Calculated properties

## MnGeOSe (space group P4/nmm)
r²SCAN+rVV10 results
conduction-band density-of-states effective mass: 1.3 m_0
effective DOS Nc (T = 300 K): 3.9e+19 per cm³
ΔE to next CB (same spin): 0.15 eV
hole effective mass: 0.32 m_0
DOS effective mass m*_DOS (holes): 0.96 m_0
NV (300 K): 2.3e+19 per cm³

## AgCuCdSnSe4 (space group I-4), vacant cadmium site
r²SCAN+rVV10 with HSE06 band edges results
remark: further charges may be stable
double acceptor level (1-/2-) above Ev: 0.22 eV
double acceptor level (1-/2-) below Ec: 0.39 eV

## HgSbAs (space group R3m)
RPA@r²SCAN results
remark: doubtful: it includes the strain energy of another functional's geometry
formation energy: 0.09 eV per atom

## Mn5CrO8 (space group C2/m)
r2SCAN results
ρ_calc: 4.93 g/cm3
formation energy ΔEcp relative to the most competing phases: 12 meV atom⁻¹
cohesive energy: 5.16 eV per atom

## cesium silver yttrium chloride Cs2AgYCl6 (space group Fm-3m)
HSE06 results
calculated minimum direct energy gap: 5.71 eV
calculated E_gap with SO coupling: 5.37 eV

## Hf2TaS2Se4 (space group P3m1), -0.8% axial strain in the [0001] direction
rev-vdW-DF2 results
N(E) within ~0.2 eV of EF: 0.323 states/eV per atom
strain energy: 0.251 meV atom⁻¹
uniaxial normal stress (compression negative): -0.361 GPa

## K2Zr(IO3)6 (space group R-3), at 600 K
r2SCAN results
phonon frequency below which 50% of the heat is carried: 39 1/cm
phonon frequency below which 90% of the heat is carried: 283 1/cm

## Ba2MgGa7 (space group P-4m2)
r2SCAN results
plasma frequency: 3.62 eV
root mean square (RMS) electron velocity on the Fermi surface: 6.73 ×10⁵ m/s
resistivity–mean free path product (ρλ): 27.3 ×10⁻¹⁶ Ω m²
smallest principal plasma frequency: 2.06 eV
largest principal value of ωp: 4.19 eV
figure of merit ρλ along the optimal transport axis: 21.3 ×10⁻¹⁶ Ω m²

## Sc3TiPt12 (space group P4/mmm)
r2SCAN results
elastic constant C11: 334 GPa
elastic constant C12: 178 GPa
elastic constant C13: 175 GPa
elastic constant C33: 334 GPa
elastic constant C44: 123 GPa
elastic constant C66: 123 GPa

## potassium strontium manganese iodide KSrMnI5 (space group C2/c)
r²SCAN+U+rVV10 results
E above hull: 63 meV atom⁻¹
ρ_calc: 3.76 g/cm3
formation energy with SOC: -1.397 eV per atom

## ordered AlAs0.125P0.375Sb0.5 (space group C2)
HSE06 results
mh* (harmonic average over directions): 0.311 m_0
E_mix (ref. Al2AsSb and Al2PSb, both I-42d): 1.378 meV atom⁻¹

## KBa3Zr3O8F3 (space group P4/nmm), spin-restricted
r²SCAN+rVV10 results
cell volume per atom: 15.2 Å³ per atom

## intermetallic YPtAl4 (space group Cmcm)
r2SCAN results
K0: 103 GPa

## intermetallic ScCo4Ag (space group F-43m)
r2SCAN results
calculated band-gap energy: 0.00 eV

## copper magnesium oxide Cu5MgO8 (space group F-43m)
r2SCAN results
pressure derivative of the band gap: -0.7 meV/GPa
calculated slope of Eg versus the natural logarithm of volume: 0.13 eV
calculated dE_g^dir/d ln V: 0.04 eV
logarithmic volume derivative of the magnetic moment: 0.11
B: 178 GPa

## SrCaAg2 (space group Pmma)
r2SCAN results
unscreened plasma energy of the conduction electrons: 4.23 eV
minimum Drude plasma frequency over polarization directions: 3.70 eV
lowest plasmon energy ħω_pl: 7.94 eV
LSPR quality factor −ε′/ε″ (λ = 633 nm): 0.92
solar absorptance αs (opaque): 32 %
visible light transmittance of a 10 nm film: 45 %

## cesium aluminum sulfide CsAlS2 (space group C2/c)
LDA results
remark: doubtful: it includes the strain energy of another functional's geometry
formation energy: -1.43 eV per atom

## barium tantalum vanadium oxide BaTaV2O8 (space group P1)
r²SCAN+U results
maximum spin moment within an atomic sphere: 0.62 μ_B
min E(other magnetic orders) − min E(altermagnetic orders): -64 meV per magnetic atom

## Sc3CoIn2 (space group P4/mmm), at 15 GPa
PBEsol+SOC results
N(E) within ~0.2 eV of EF: 0.584 states/eV per atom
largest orbital moment magnitude on any atom: 0.021 μ_B

## ordered Zn0.5Hg0.5O (space group C2/c), ε_biax = -1.5% in the (001) plane
optPBE-vdW results
strain energy: 2.225 meV atom⁻¹
half-trace of the in-plane stress tensor (compression negative): -1.524 GPa

## Ag2TeI4 (space group I4/m)
r²SCAN with spin–orbit coupling results
electronic band gap at the r2SCAN+SOC level: 1.70 eV

## SrCaSiS4 (space group P2_1/m)
r2SCAN results
average Bader charge of Sr: 1.59 e
average Bader charge of Ca: 1.55 e
average Bader charge of Si: 2.72 e
average Bader charge of S: -1.47 e

## sodium bismuth manganese chloride NaBiMnCl6 (space group P-31c)
r²SCAN+U+rVV10 results
mean Bader atomic volume of sodium: 9.5 Å^3
mean Bader atomic volume of bismuth: 20.2 Å^3
mean Bader atomic volume of manganese: 11.2 Å^3
mean Bader atomic volume of chlorine: 31.9 Å^3

## zircon-type TaBO4(100)/tetragonal InGaP2(100) [zincblende (110)] interface
r²SCAN+rVV10 results
work of separation (WoS): 1.41 J/m²
minimum interfacial distance: 2.12 Å
dipole potential step across the interface: 0.23 eV

## titanium chromium ruthenium nitride Ti2CrRuN4 (space group P-6m2)
HSE06 results
calculated band-gap energy: 0.00 eV

## GeSe (space group Cmcm)
r²SCAN+rVV10 results
E above hull: 79 meV atom⁻¹
cohesive energy: 3.54 eV per atom
ρ_calc: 5.54 g/cm3
lab value: GeSe (Pnma): cohesive energy = 642 kJ/mol, or 3.33 eV per atom (heats of formation), density = 5.6 g/cm³

## Cu2SbTe2 (space group P6_3/mmc)
HSE06 results
calculated E_gap with SO coupling: 0.00 eV

## barium silicide Ba2Si (space group Fm-3m), at T = 300 K
r2SCAN results
100 × F_cubic/F_harmonic at classical thermal displacements: 25
percentage contribution of four-phonon processes to the scattering of heat-carrying phonons: 14
tunnelling contribution as a percentage of thermal conductivity: 3

## C18H13FO2 (space group P2_1)
r²SCAN+rVV10 results
C 2p orbital occupancy per atom: 2.8
VBM-referenced center of mass of the occupied C 2p partial DOS: -5.48 eV
H 1s orbital occupancy per atom: 0.7
VBM-referenced center of mass of the occupied H 1s partial DOS: -6.50 eV
O 2p orbital occupancy per atom: 4.6
VBM-referenced center of mass of the occupied O 2p partial DOS: -4.94 eV

## intermetallic PdCuGa2 (space group P4/mmm)
rMS-RPBEl results
remark: doubtful: it relaxed to a cell whose proportions differ from the given one's by over 8%
cell volume per atom: 14.0 Å³ per atom

## sodium lead manganese oxide NaPbMnO4 (space group Imma)
r²SCAN+U results
conduction-band density-of-states effective mass: 0.42 m_0
effective DOS Nc (T = 300 K): 6.9e+18 per cm³
ΔE to next CB (same spin): 1.23 eV
hole effective mass: 2.2 m_0
DOS effective mass m*_DOS (holes): 3.2 m_0
NV (300 K): 1.4e+20 per cm³

## ordered Ga0.5Al0.5N (space group Pmc2_1), interstitial nitrogen, at the chemical potential limit most favorable to the defect
r²SCAN with HSE06 band edges results
remark: further charges may be stable
formation energy with the Fermi level at midgap: 5.72 eV